Simulation summary

Calculations on WC-type zirconium monotelluride with PET-MAD-S 1.6 (machine-learned potential) yield a volume of the unit cell (2 atoms) of 48.77 Å³. Calculations on Ho5CdIO12 (space group P1) with DFT (PBE) yield a volume of the unit cell of 263.1 Å³, a number of atoms in the cell of 19 and a volume per atom of 13.85 Å³. Calculations on Cu3MgO4 (space group Pmm2) with r2SCAN meta-GGA yield a volume of the unit cell of 239.5 Å³ and a number of formula units Z of 3. Calculations on Pb₅Ge₃O₈ (space group I4mm) with SevenNet-0 (machine-learned potential) yield a volume of the unit cell of 603.9 Å³ and a number of formula units Z of 2. Calculations on NaBiHf2O6 (space group Imm2) with vdW-DF3-opt1 yield a volume of the unit cell of 262.1 Å³ and a number of atoms in the cell of 20. With SevenNet-0+D3(BJ) (machine-learned potential), we obtain for cadmium monoxide (space group Fm3̄m) a volume of the unit cell of 106.9 Å³ and a number of formula units Z of 4. Calculations on Cs₆H₂Br₃F (space group C2/m) with r2SCAN+rVV10 yield a volume of the unit cell of 893.8 Å³ and a number of atoms in the cell of 24. With DFT (PBE), we obtain for BaAl2ZrO6 (space group P4/mmm) a volume of the unit cell (10 atoms) of 108.2 Å³. Calculations on Mg₂Pd₃As (space group C2/m) with DFT (PBEsol) yield a volume of the unit cell of 184.1 Å³ and a number of formula units Z of 2. With rigid-ion Morse (force field), we obtain for GeSnO₄ (space group Pmn2₁) a volume of the unit cell of 127.7 Å³ and a number of formula units Z of 2. Calculations on LaGaN2 (space group I-42d) with r2SCAN meta-GGA yield a volume of the unit cell (Z = 4) of 232.2 Å³. With SOGGA, we obtain for NbPtSi2 (space group P4/nmm) a volume of the unit cell (Z = 2) of 118.7 Å³ and a volume per atom of 14.84 Å³. Calculations on In2Ga3As3S3 (space group Pmm2) with HSE06 hybrid DFT yield a volume of the unit cell (Z = 1) of 277.3 Å³. Calculations on SmAlSF₄ (space group P6₃/mmc) with r2SCAN+rVV10 yield a volume of the unit cell (14 atoms) of 225.0 Å³. With SevenNet-l3i5 (machine-learned potential), we obtain for CuPdSn₆ (space group R3̄) a volume of the unit cell (hexagonal axes) of 594.0 Å³ and a number of formula units Z of 3. Calculations on Ti₂PbCN₂ (space group P3m1) with PET-OMat-S (machine-learned potential) yield a volume of the unit cell of 77.17 Å³ and a number of formula units Z of 1.